At the r2SCAN level, ZrAgZn (space group C2/m) shows an energy above hull of 68 meV/atom, a cohesive energy of 3.50 eV/atom, a states at Fermi level of 0.58 per eV per atom, an unenhanced Sommerfeld coefficient of 4.14 mJ/(mol K²) and a density of 8.07 g/cm³.

At the r²SCAN+rVV10 level, BaCaAs$_2$ (space group P$\bar{6}$m2) shows an isochoric heat capacity (50 K) of 40.4 J/(mol K), an isochoric heat capacity (100 K) of 73.6 J/(mol K), an isochoric heat capacity (200 K) of 91.6 J/(mol K), an isochoric heat capacity (298 K) of 96.0 J/(mol K), an isochoric heat capacity (600 K) of 98.8 J/(mol K) and an isochoric heat capacity (1000 K) of 99.6 J/(mol K).

According to r2SCAN, Pd$_3$Sb$_2$Se$_2$ (space group C2/m) has an energy above hull of 80 meV/atom, a cohesive energy of 3.56 eV/atom, a states at Fermi level of 0.28 per eV per atom, an unenhanced Sommerfeld coefficient of 4.62 mJ/(mol K²), a density of 8.06 g/cm³ and a formation energy with spin-orbit coupling of -0.352 eV/atom.

According to r²SCAN+rVV10, Cu$_6$TaNbTe$_8$ (space group P$\bar{4}$m2) has an isochoric heat capacity (50 K) of 157 J/(mol K), an isochoric heat capacity (100 K) of 288 J/(mol K), an isochoric heat capacity (200 K) of 365 J/(mol K), an isochoric heat capacity (298 K) of 382 J/(mol K), an isochoric heat capacity (600 K) of 395 J/(mol K) and an isochoric heat capacity (1000 K) of 397 J/(mol K).

According to PET-OMAD-S (machine-learned potential), Ag$_3$Ge (space group Pm$\bar{3}$m) has a lowest optical phonon at the zone centre (negative if imaginary) of 82.04 cm⁻¹, a mean linear thermal expansion coefficient at 300 K of 22.81 10⁻⁶/K, a mean Grüneisen parameter at 300 K of 2.817, a heat capacity at constant pressure at 300 K of 103.28 J/(mol K) and an entropy at 298.15 K of 182.48 J/(mol K).

At the r2SCAN level, TiO$_2$(B) (TiO2) (space group C2/m) shows a lowest optical phonon at the zone centre (negative if imaginary) of 129.8 cm⁻¹, a mean linear thermal expansion coefficient at 300 K of 3.333 10⁻⁶/K, a mean Grüneisen parameter at 300 K of 0.783, a heat capacity at constant pressure at 300 K of 55.08 J/(mol K) and an entropy at 298.15 K of 49.08 J/(mol K). Experiment gives TiO2 (phase not stated) a Grüneisen parameter of 1.72 and a heat capacity of 56.7 J/(mol K) (298 K). Experiment gives TiO2 (rutile, P42/mnm) a linear thermal expansion coefficient of 8.3 10⁻⁶/K (commercial ceramic) and a standard entropy of 50.3 J/(mol K) (298.15 K).

At the r2SCAN level, YMnGa$_2$ (space group Cmcm) shows an energy above hull of 34 meV/atom, a cohesive energy of 3.80 eV/atom, a states at Fermi level of 0.49 per eV per atom, an unenhanced Sommerfeld coefficient of 4.64 mJ/(mol K²) and a density of 6.27 g/cm³.

At the r2SCAN level, UCoB$_4$ (space group Pbam) shows an energy above hull of 0.0 meV/atom, a cohesive energy of 6.34 eV/atom, a states at Fermi level of 0.36 per eV per atom, an unenhanced Sommerfeld coefficient of 5.10 mJ/(mol K²), a density of 9.76 g/cm³ and a formation energy with spin-orbit coupling of -0.533 eV/atom.

According to r2SCAN, SnNbSe$_2$ (space group R$\bar{3}$m) has an energy above hull of 130 meV/atom, a cohesive energy of 4.34 eV/atom, a states at Fermi level of 0.38 per eV per atom, an unenhanced Sommerfeld coefficient of 3.64 mJ/(mol K²), a density of 6.41 g/cm³ and a formation energy with spin-orbit coupling of -0.647 eV/atom.

According to r2SCAN, Sc$_2$PdS (space group Cmcm) has an energy above hull of 36 meV/atom, a cohesive energy of 5.26 eV/atom, a states at Fermi level of 0.49 per eV per atom, an unenhanced Sommerfeld coefficient of 4.64 mJ/(mol K²) and a density of 5.16 g/cm³.

At the a learned potential, harmonic, at constant volume, without any electrons' part, on a structure that the potential relaxed and DFT didn't level, Ba$_6$V$_4$SeS$_{15}$ (space group R3c) shows a harmonic heat capacity at 298 K by a learned potential of 585 J/(mol K).

At the PBEsol level, α-AlF3 (space group R-3c) shows a mean linear thermal expansion coefficient at 300 K of 20.15 10⁻⁶/K, a thermal expansion coefficient across the c axis at 300 K of 28.93 10⁻⁶/K, a thermal expansion coefficient along the c axis at 300 K of 2.599 10⁻⁶/K, a mean Grüneisen parameter at 300 K of 0.704, a heat capacity at constant pressure at 300 K of 75.88 J/(mol K) and an entropy at 298.15 K of 68.60 J/(mol K). In experiments on it, the heat capacity is 75.122 J/(mol K) (298.15 K) and the standard entropy is 66.4 J/(mol K) (hexagonal, 298 K).

According to PBEsol+DMFT, CoAu3Al4 (space group P-3m1) (on the lattice of CoAu3Sn4) has an electronic heat capacity coefficient γ of 13.240 mJ/(mol K²).

According to r2SCAN, SrIrCuAl$_5$ (space group Imm2) has an energy above hull of 15 meV/atom, a cohesive energy of 4.40 eV/atom, a states at Fermi level of 0.27 per eV per atom, an unenhanced Sommerfeld coefficient of 5.12 mJ/(mol K²), a density of 5.41 g/cm³ and a formation energy with spin-orbit coupling of -0.544 eV/atom.

According to r2SCAN, Na$_2$Mg$_2$AsP (space group P4mm) has an isochoric heat capacity (50 K) of 38.4 J/(mol K), an isochoric heat capacity (100 K) of 87.0 J/(mol K), an isochoric heat capacity (200 K) of 126.6 J/(mol K), an isochoric heat capacity (298 K) of 138.0 J/(mol K), an isochoric heat capacity (600 K) of 146.4 J/(mol K) and an isochoric heat capacity (1000 K) of 148.8 J/(mol K).

At the PBEsol+DMFT level, Ta2TiO6 (space group C2/m) (C2/m order with 33% unlike pairs) shows an electronic heat capacity coefficient γ of 16.416 mJ/(mol K²).